DFT results

r2SCAN meta-GGA run on Ge₂₃WN₃₂ in R-3m, No. 166 finished: conventional cell volume (hexagonal axes, 168 atoms) = 1682 Å³, volume per atom = 10.01 Å³